Calculations on cubic Hf3As4 (space group I-43d) with r2SCAN+SOC yield a unit-cell volume (Z = 4) of 532.5 Å³.

Calculations on triclinic GaPOTeSe2 (space group P1) with SevenNet-l3i5 (machine-learned potential) yield a unit-cell volume (6 atoms) of 165.2 Å³.

Calculations on MgZn4Se4Te (space group R3m) with DFT (PBEsol) yield a unit-cell volume (hexagonal axes, 30 atoms) of 727.2 Å³.

Calculations on cubic PtCu3Al4 (space group Im-3m) with OFR2 yield a unit-cell volume (Z = 2) of 211.4 Å³.